Calculated properties

[optB88-vdW] Sr2In (I4/mmm): cell volume (6 atoms) = 242.6 Å³
[HSE12s] rhombohedral V2O3: cell volume (hexagonal axes) = 301.5 Å³, number of formula units Z = 6, volume per atom = 10.05 Å³